Fe8Ga2Sn (space group No. 12), (201) facet; r2SCAN meta-GGA; electron work function: 4.5 eV
Nb3GaC (space group No. 63), (130) facet; r2SCAN meta-GGA; electron work function: 4.4 eV
Y3As2Te (space group No. 139), (110) facet; r2SCAN meta-GGA; electron work function: 3.1 eV
Y2Co7 (space group No. 166), (0001) facet, Co termination above Y; r2SCAN meta-GGA; electron work function: 3.2 eV
Y10In3Sn3 (space group No. 189), (10-11) facet, Y termination above YSn; r2SCAN meta-GGA; electron work function: 3.3 eV
SmRu2B2 (space group No. 70), (010) facet, B termination above SmRu2; r2SCAN meta-GGA; electron work function: 4.0 eV
Sr2Ni (space group No. 12), (201) facet; r2SCAN meta-GGA; electron work function: 2.5 eV
TaGe (space group No. 198), (210) facet; GGA-PBEsol; electron work function: 4.6 eV